{"formula": "USnSe3", "sg": "P21/m", "xc": "r2SCAN+rVV10", "nearest neighbours (Sn–Se) [Å]": 2.76, "nearest neighbours (U–Se) [Å]": 2.87}
{"formula": "V3Cu2N", "sg": "P4132", "xc": "r²SCAN", "nearest neighbours (V–N) [Å]": 2.00, "nearest neighbours (Cu–Cu) [Å]": 2.37}
{"formula": "C23H32O6", "sg": "P1", "xc": "r2SCAN+rVV10", "nearest neighbours (H–O) [Å]": 0.97, "nearest neighbours (C–H) [Å]": 1.08, "nearest neighbours (C–O) [Å]": 1.22, "nearest neighbours (C–C) [Å]": 1.35}
{"formula": "BaCuP2", "sg": "P2/m", "xc": "r²SCAN", "nearest neighbours (P–P) [Å]": 2.10, "nearest neighbours (Cu–P) [Å]": 2.22, "nearest neighbours (Ba–Cu) [Å]": 3.07, "nearest neighbours (Ba–P) [Å]": 3.33}
{"formula": "Nb3WMo4", "sg": "P4/mmm", "xc": "r²SCAN", "nearest neighbours (Nb–Mo) [Å]": 2.76, "nearest neighbours (W–Mo) [Å]": 2.76}
{"formula": "C4H14Br2N2", "sg": "P21/c", "xc": "r2SCAN+rVV10", "nearest neighbours (H–N) [Å]": 1.03, "nearest neighbours (C–H) [Å]": 1.09, "nearest neighbours (H–Br) [Å]": 2.33}
{"formula": "Fr2NaSbCl6", "sg": "Fm-3m", "xc": "r2SCAN+rVV10", "nearest neighbours (Sb–Cl) [Å]": 2.64, "nearest neighbours (Na–Cl) [Å]": 2.72, "nearest neighbours (Fr–Cl) [Å]": 3.80}
{"formula": "LaIr3Si2", "sg": "Imma", "xc": "r²SCAN", "nearest neighbours (Ir–Si) [Å]": 2.43, "nearest neighbours (La–Ir) [Å]": 3.18}
{"formula": "Y2ZnAl2", "sg": "P4/mbm", "xc": "r²SCAN", "nearest neighbours (Al–Al) [Å]": 2.65, "nearest neighbours (Zn–Al) [Å]": 2.67, "nearest neighbours (Y–Al) [Å]": 3.02}
{"formula": "CaNiSnO(PO4)2", "sg": "Pnma", "xc": "r2SCAN+U", "nearest neighbours (P–O) [Å]": 1.52, "nearest neighbours (Sn–O) [Å]": 1.94, "nearest neighbours (Ni–O) [Å]": 2.05, "nearest neighbours (Ca–O) [Å]": 2.30}
{"formula": "Fe2Al", "sg": "I41/amd", "xc": "r²SCAN", "nearest neighbours (Fe–Al) [Å]": 2.57, "nearest neighbours (Fe–Fe) [Å]": 2.57}
{"formula": "Zr2VCo3", "sg": "P63/mmc", "xc": "r²SCAN", "nearest neighbours (V–Co) [Å]": 2.42, "nearest neighbours (Zr–Co) [Å]": 2.76}
{"formula": "Sr2CoPdN", "sg": "P4/mmm", "xc": "r²SCAN", "nearest neighbours (Co–N) [Å]": 1.78, "nearest neighbours (Sr–N) [Å]": 2.68, "nearest neighbours (Sr–Pd) [Å]": 3.22}
{"formula": "Sr2NiPdAs4", "sg": "Amm2", "xc": "r²SCAN", "nearest neighbours (Ni–As) [Å]": 2.37, "nearest neighbours (Pd–As) [Å]": 2.51, "nearest neighbours (Sr–As) [Å]": 3.22}
{"formula": "ScTiZn2", "sg": "Fm-3m", "xc": "r²SCAN", "nearest neighbours (Sc–Zn) [Å]": 2.81, "nearest neighbours (Ti–Zn) [Å]": 2.81}
{"formula": "MgPtGa5", "sg": "P4/mmm", "xc": "r²SCAN", "nearest neighbours (Pt–Ga) [Å]": 2.60, "nearest neighbours (Ga–Ga) [Å]": 2.75, "nearest neighbours (Mg–Ga) [Å]": 2.84}
{"formula": "Sc4PdGe3", "sg": "Pmm2", "xc": "r²SCAN", "nearest neighbours (Ge–Ge) [Å]": 2.63, "nearest neighbours (Pd–Ge) [Å]": 2.64, "nearest neighbours (Sc–Ge) [Å]": 2.78, "nearest neighbours (Sc–Pd) [Å]": 2.79}
{"formula": "C15H13N5O2", "sg": "Pc", "xc": "r2SCAN+rVV10", "nearest neighbours (C–C) [Å]": 1.38}
{"formula": "Sr2SiSe2S2", "sg": "P21/m", "xc": "r2SCAN+rVV10", "nearest neighbours (Si–S) [Å]": 2.12, "nearest neighbours (Si–Se) [Å]": 2.26, "nearest neighbours (Sr–S) [Å]": 3.03}
{"formula": "C20H24N6NiO4", "sg": "P-1", "xc": "r2SCAN+rVV10", "nearest neighbours (N–H) [Å]": 1.02, "nearest neighbours (H–O) [Å]": 1.03, "nearest neighbours (H–C) [Å]": 1.08, "nearest neighbours (N–O) [Å]": 1.29, "nearest neighbours (N–C) [Å]": 1.31, "nearest neighbours (C–C) [Å]": 1.39}
{"formula": "K2MnP2S7", "sg": "P-1", "xc": "r2SCAN+rVV10", "nearest neighbours (P–S) [Å]": 1.98, "nearest neighbours (Mn–S) [Å]": 2.34, "nearest neighbours (K–S) [Å]": 3.16}
{"formula": "C4H6CuN8", "sg": "P21/c", "xc": "r2SCAN+rVV10", "nearest neighbours (N–H) [Å]": 1.02, "nearest neighbours (C–N) [Å]": 1.17, "nearest neighbours (Cu–N) [Å]": 1.98}
{"formula": "ErPt4In", "sg": "F-43m", "xc": "r²SCAN", "nearest neighbours (Pt–Pt) [Å]": 2.67, "nearest neighbours (Pt–In) [Å]": 3.13, "nearest neighbours (Er–Pt) [Å]": 3.14}
{"formula": "Cs2Rb2BeSb2", "sg": "R-3m", "xc": "r2SCAN+rVV10", "nearest neighbours (Be–Sb) [Å]": 2.27, "nearest neighbours (Rb–Be) [Å]": 3.71, "nearest neighbours (Cs–Sb) [Å]": 3.86}